Calculated properties

cubic InNiSb (space group F4̄3m) by DFT-r2SCAN → density of states within about 0.2 eV of the Fermi level 0.345 states/eV per atom, mean Fermi velocity 7.480 10⁵ m/s, shear modulus (Hill average) 37.28 GPa, Young's modulus (Hill average) 98.79 GPa, elastic constant C11 153.9 GPa, elastic constant C12 64.11 GPa
cubic ScF₃(110) slab (space group Pm3̄m), terminated by half a layer of F, with ScF beneath, from the bulk band edges by DFT-HSE06 → surface electron affinity 4.2 eV